[a dielectric-dependent hybrid with spin–orbit coupling] LaScO3/SrZrO3, (001) orientation, at the in-plane lattice constant of LaScO3 (remark: this method failed a lab check: barrier for electrons): conduction band lineup (SrZrO3 measured from LaScO3) = -0.803 eV
[HSE06 with spin–orbit coupling] AlxGa1−xSb (x = 0.6875)/In0.8125Ga0.1875As0.4375Sb0.5625, (001) orientation, at the in-plane lattice constant of GaSb: conduction band lineup (In0.8125Ga0.1875As0.4375Sb0.5625 measured from Al0.6875Ga0.3125Sb) = -1.061 eV, valence band lineup (Al0.6875Ga0.3125Sb measured from In0.8125Ga0.1875As0.4375Sb0.5625) = -0.167 eV, calculated band gap of Al0.6875Ga0.3125Sb = 1.335 eV, calculated band gap of In0.8125Ga0.1875As0.4375Sb0.5625 = 0.107 eV
[HSE06 with spin–orbit coupling] In0.625Ga0.375As/InAs0.9375Sb0.0625 on InAs(001): conduction band lineup (InAs0.9375Sb0.0625 measured from In0.625Ga0.375As) = -0.031 eV, valence band lineup (In0.625Ga0.375As measured from InAs0.9375Sb0.0625) = 0.046 eV, calculated band gap of In0.625Ga0.375As = 0.197 eV, calculated band gap of InAs0.9375Sb0.0625 = 0.212 eV
[HSE06 with spin–orbit coupling] Si1−xGex (x = 0.96875)/Ge, (001) orientation, at the in-plane lattice constant of Si: conduction band lineup (Ge measured from Si0.03125Ge0.96875) = 0.0176 eV, valence band lineup (Si0.03125Ge0.96875 measured from Ge) = -0.0451 eV, calculated band gap of Si0.03125Ge0.96875 = 0.483 eV, calculated band gap of Ge = 0.455 eV
[HSE06 with spin–orbit coupling] GaAs/AlP1−xSbx (x = 0.1875), (110) orientation, at the in-plane lattice constant of GaAs: conduction band lineup (AlP0.8125Sb0.1875 measured from GaAs) = -0.151 eV, valence band lineup (GaAs measured from AlP0.8125Sb0.1875) = 0.441 eV, calculated band gap of GaAs = 1.304 eV, calculated band gap of AlP0.8125Sb0.1875 = 1.595 eV
[HSE06 with spin–orbit coupling] In0.75Al0.25As/In0.1875Al0.8125As0.5Sb0.5 on In0.625Al0.375As(001): conduction band lineup (In0.1875Al0.8125As0.5Sb0.5 measured from In0.75Al0.25As) = 0.859 eV, valence band lineup (In0.75Al0.25As measured from In0.1875Al0.8125As0.5Sb0.5) = -0.166 eV, calculated band gap of In0.75Al0.25As = 0.866 eV, calculated band gap of In0.1875Al0.8125As0.5Sb0.5 = 1.56 eV
[a dielectric-dependent hybrid with spin–orbit coupling] SrxPb1−xZrO3 (x = 0.5)/SrZrO3, (001) orientation, at the in-plane lattice constant of Ba0.5Sr0.5HfO3 (remark: this method failed a lab check: barrier for electrons): conduction band lineup (SrZrO3 measured from Sr0.5Pb0.5ZrO3) = 0.362 eV
[HSE06 with spin–orbit coupling] InxGa1−xAs (x = 0.25)/InxAl1−xP (x = 0.4375), (001) orientation, at the in-plane lattice constant of GaAs: conduction band lineup (In0.4375Al0.5625P measured from In0.25Ga0.75As) = 0.322 eV, valence band lineup (In0.25Ga0.75As measured from In0.4375Al0.5625P) = 0.905 eV, calculated band gap of In0.25Ga0.75As = 0.950 eV, calculated band gap of In0.4375Al0.5625P = 2.18 eV